Computed values

Mg2InHf3Ir6 [Immm]
functional: BEEF-vdW
volume of the unit cell (24 atoms): 402.1 Å³

gallium scandium aluminum nitride GaScAl2N4 [Cm, monoclinic]
functional: MACE-MPA-0 (machine-learned potential)
volume of the unit cell: 153.7 Å³
number of atoms in the cell: 16

platinum palladium cobalt silicide PtPd2CoSi4 [Pm, monoclinic]
functional: MACE-MPA-0 (machine-learned potential)
volume of the unit cell: 112.9 Å³
number of atoms in the cell: 8

NaCl-type strontium telluride
functional: DFT-PBEsol
volume of the unit cell: 289.4 Å³
number of atoms in the cell: 8

Sc2CoGa8 intermetallic [P4/mmm, tetragonal]
functional: DFT-r2SCAN
volume of the unit cell (11 atoms): 177.6 Å³

C12H9ClN2O [P-1, triclinic]
functional: r2SCAN+rVV10
volume of the unit cell: 501.0 Å³
number of atoms in the cell: 50

Ba(BF4)2 [C2/m]
functional: DFT-r2SCAN
volume of the unit cell: 277.4 Å³
number of formula units Z: 2

PbBa2O2S2 [P21/m, monoclinic]
functional: DFT-r2SCAN
volume of the unit cell (Z = 2): 335.4 Å³

BaCsTeF [P4/nmm, tetragonal]
functional: DFT-r2SCAN
volume of the unit cell: 276.0 Å³
number of formula units Z: 2

Mn2Pb [P-62m]
functional: MACE-MPA-0 (machine-learned potential)
volume of the unit cell (Z = 3): 164.1 Å³

Gd6Na2C3F8 [P-3m1, trigonal]
functional: DFT-PBE
volume of the unit cell: 302.1 Å³
number of atoms in the cell: 19

beta-cristobalite silica [I-42d, tetragonal]
functional: DFT-PBEsol
volume of the unit cell (Z = 4): 181.9 Å³
volume per atom: 15.16 Å³

PoBiBr [P3m1, trigonal]
functional: r2SCAN+D3(BJ)
volume of the unit cell (Z = 1): 107.4 Å³

scandium telluride Sc4Te5 [C2/m, monoclinic]
functional: DFT-r2SCAN
volume of the unit cell (18 atoms): 502.7 Å³
volume per atom: 27.93 Å³

CsCdZn3As3 [Pmm2]
functional: r2SCAN+rVV10
volume of the unit cell: 191.7 Å³
number of atoms in the cell: 8

ilmenite-type MnMgO3
functional: r2SCAN+U
volume of the unit cell (hexagonal axes, 30 atoms): 290.1 Å³